Compound	Symmetry	Theory	Remark	Result	experiment
CdO2	P42/mnm	r²SCAN	-	calculated density 6.21 g/cm3; E<sub>compound</sub> − E<sub>competing</sub> phases 636 meV per atom; crystal binding energy relative to isolated atoms 2.46 eV atom⁻¹	-
Zr3NbAl2C2	P3m1	r²SCAN	-	calculated density 5.566 g/cm3; mean nearest-neighbour distance 2.439 Å; unit cell dimension a 3.258 Å; lattice constant c 14.43 Å; average distance from the Al site to its 12 nearest neighbors 3.130 Å	-
trigonal dititanium carbide	R-3m, no. 166	r²SCAN	-	calculated density 4.52 g/cm3; crystal binding energy relative to isolated atoms 6.39 eV atom⁻¹; N(E<sub>F</sub>) 0.674 per eV per atom	-
amorphous Ta64Ti13Zr12Si11 oxide	-	r2SCAN+rVV10	a learned potential made the glass	mass density (ρ) 6.475 g/cm3; E 97.482 GPa; average coordination number of the cations 5.565; average bond distance 1.952 Å; formation energy -3.114 eV atom⁻¹	-
GaCo<sub>3</sub>Fe<sub>2</sub>	P-3m1, no. 164	r²SCAN	-	calculated density 8.68 g/cm3; E<sub>compound</sub> − E<sub>competing</sub> phases -5 meV per atom; crystal binding energy relative to isolated atoms 4.64 eV atom⁻¹; N(E<sub>F</sub>) 0.19 per eV per atom	-
Cu<sub>3</sub>Ni<sub>2</sub>La<sub>3</sub>	Cmcm, no. 63	BEEF-vdW	-	calculated density 6.84 g/cm3; E<sub>compound</sub> − E<sub>competing</sub> phases 10 meV per atom; N(E<sub>F</sub>) 0.75 per eV per atom	-
Ba4CuAgIn2O8	I4/mmm	r²SCAN	-	calculated density 5.868 g/cm3; mean nearest-neighbour distance 2.159 Å; unit cell dimension a 5.636 Å; lattice constant c 19.21 Å; average distance from the In site to its 2 nearest neighbors 2.014 Å	-
NiCo<sub>2</sub>Fe<sub>3</sub>Si<sub>2</sub>	P4<sub>2</sub>/mcm, no. 132	r²SCAN	-	calculated density 7.52 g/cm3; E<sub>compound</sub> − E<sub>competing</sub> phases 16 meV per atom; crystal binding energy relative to isolated atoms 5.04 eV atom⁻¹; N(E<sub>F</sub>) 0.29 per eV per atom	-
glassy Al<sub>2</sub>O<sub>3</sub>-GeO<sub>2</sub>-B<sub>2</sub>O<sub>3</sub> (molar ratio 45.5:50.7:3.7)	-	r2SCAN+rVV10	a learned potential made the glass	mass density (ρ) 3.676 g/cm3; E 113.559 GPa; average coordination number of the cations 4.509; average bond distance 1.791 Å; formation energy -2.604 eV atom⁻¹	-
CoYTe	F-43m, no. 216	r²SCAN	-	calculated density 7.44 g/cm3; crystal binding energy relative to isolated atoms 4.42 eV atom⁻¹	-
WMo2Se2S4	P3m1	r2SCAN+rVV10	-	calculated density 6.27 g/cm3	-
AgLiTl<sub>2</sub>IBrCl<sub>2</sub>	Pmm2, no. 25	HSE06	-	calculated density 5.386 g/cm3; mean nearest-neighbour distance 2.800 Å; unit cell dimension a 4.402 Å; unit-cell edge length b 5.489 Å; lattice constant c 10.22 Å; average distance between each Br atom and its closest neighbour 2.746 Å	-
Nb<sub>7</sub>Ge	C2/m, no. 12	r²SCAN	-	calculated density 8.51 g/cm3; E<sub>compound</sub> − E<sub>competing</sub> phases 87 meV per atom; crystal binding energy relative to isolated atoms 6.22 eV atom⁻¹; N(E<sub>F</sub>) 0.90 per eV per atom	-
Ta<sub>6</sub>B<sub>4</sub>C<sub>5</sub>	C2/m, no. 12	r²SCAN	-	calculated density 12.96 g/cm3; E<sub>compound</sub> − E<sub>competing</sub> phases 108 meV per atom; crystal binding energy relative to isolated atoms 7.94 eV atom⁻¹; N(E<sub>F</sub>) 0.24 per eV per atom	-
NiPt<sub>4</sub>	I4/mmm, no. 139	r²SCAN	-	calculated density 19.27 g/cm3; mean nearest-neighbour distance 2.660 Å; unit cell dimension a 2.753 Å; lattice constant c 19.07 Å; average distance from the Pt site to its 12 nearest neighbors 2.758 Å	-
Fe<sub>4</sub>B	Pm-3m, no. 221	r²SCAN	-	calculated density 6.69 g/cm3; E<sub>compound</sub> − E<sub>competing</sub> phases 349 meV per atom; crystal binding energy relative to isolated atoms 4.77 eV atom⁻¹; N(E<sub>F</sub>) 1.00 per eV per atom	Fe4B (amorphous): density = 7.4 g/cm³ (298 K)
glassy Ta<sub>2</sub>O<sub>5</sub>-SrO (molar ratio 66.7:33.3)	-	r2SCAN+rVV10	a learned potential made the glass	mass density (ρ) 7.076 g/cm3; E 75.919 GPa; average coordination number of the cations 6.017; average bond distance 2.120 Å; formation energy -3.109 eV atom⁻¹	-
amorphous Al69Hf31 oxide	-	r2SCAN+rVV10	a learned potential made the glass	mass density (ρ) 5.582 g/cm3; E 157.352 GPa; average coordination number of the cations 5.150; average bond distance 1.924 Å; formation energy -3.387 eV atom⁻¹	-
glassy Se<sub>63</sub>As<sub>32</sub>In<sub>5</sub>	-	r2SCAN+rVV10	a learned potential made the glass	mass density (ρ) 4.518 g/cm3; E 15.506 GPa; mean number of nearest neighbours 2.520; average bond distance 2.464 Å; formation energy -0.086 eV atom⁻¹	-
glassy La<sub>2</sub>O<sub>3</sub>-SiO<sub>2</sub>-Al<sub>2</sub>O<sub>3</sub>-ZrO<sub>2</sub> (molar ratio 47.7:34.4:8.6:9.4)	-	r2SCAN+rVV10	a learned potential made the glass	mass density (ρ) 5.320 g/cm3; E 84.769 GPa; average coordination number of the cations 6.048; average bond distance 2.300 Å; formation energy -3.563 eV atom⁻¹	-
ordered In<sub>0.5</sub>Ga<sub>0.25</sub>Al<sub>0.25</sub>Sb	Pm, no. 6	HSE06	-	calculated density 5.270 g/cm3; mean nearest-neighbour distance 2.706 Å; unit cell dimension a 7.770 Å; unit-cell edge length b 4.492 Å; lattice constant c 7.784 Å; conventional-cell β 109.4 degrees	-
NbPbTe<sub>6</sub>	C2/m, no. 12	r2SCAN+rVV10	-	calculated density 7.09 g/cm3; E<sub>compound</sub> − E<sub>competing</sub> phases 123 meV per atom; crystal binding energy relative to isolated atoms 3.35 eV atom⁻¹; N(E<sub>F</sub>) 0.48 per eV per atom	-
Ba<sub>2</sub>Tl<sub>2</sub>GeSe<sub>5</sub>	P2<sub>1</sub>, no. 4	r²SCAN	-	calculated density 5.93 g/cm3; E<sub>compound</sub> − E<sub>competing</sub> phases 10 meV per atom; crystal binding energy relative to isolated atoms 3.72 eV atom⁻¹	-
body-centered cubic platinum	-	r²SCAN	elastically unstable	calculated density 20.9 g/cm3	Pt (cubic, Fm-3m): density = 21450 kg/m³ (293 K)
ordered KIn<sub>0.5</sub>Ga<sub>0.5</sub>O<sub>2</sub>	I-4, no. 82	r²SCAN	-	calculated density 4.12 g/cm3; crystal binding energy relative to isolated atoms 4.14 eV atom⁻¹	-
V4WCr3	Pmmm	r²SCAN	-	calculated density 8.58 g/cm3	-
ThSiSeS<sub>3</sub>	C2, no. 5	r²SCAN	-	calculated density 4.82 g/cm3; E<sub>compound</sub> − E<sub>competing</sub> phases 68 meV per atom; crystal binding energy relative to isolated atoms 5.09 eV atom⁻¹	-
ordered Ba<sub>0.5</sub>Sr<sub>0.5</sub>YAlTiO<sub>6</sub>	Cm, no. 8	r²SCAN	-	calculated density 5.51 g/cm3; E<sub>compound</sub> − E<sub>competing</sub> phases 66 meV per atom; crystal binding energy relative to isolated atoms 6.60 eV atom⁻¹	-
CaGeAs<sub>2</sub>	I-42d, no. 122	r²SCAN	-	calculated density 4.25 g/cm3; E<sub>compound</sub> − E<sub>competing</sub> phases 114 meV per atom; crystal binding energy relative to isolated atoms 3.53 eV atom⁻¹	-
Zr<sub>5</sub>BSb<sub>3</sub>	P6<sub>3</sub>/mcm, no. 193	r²SCAN	-	calculated density 7.64 g/cm3; E<sub>compound</sub> − E<sub>competing</sub> phases -13 meV per atom; crystal binding energy relative to isolated atoms 5.59 eV atom⁻¹; N(E<sub>F</sub>) 0.31 per eV per atom	-
NiMg<sub>7</sub>O<sub>8</sub>	P4/mmm, no. 123	r2SCAN+U	-	calculated density 3.99 g/cm3; E<sub>compound</sub> − E<sub>competing</sub> phases 1 meV per atom	-
Mn13O16(PO4)2	F222	r2SCAN+U	-	calculated density 4.61 g/cm3; E<sub>compound</sub> − E<sub>competing</sub> phases 16 meV per atom	-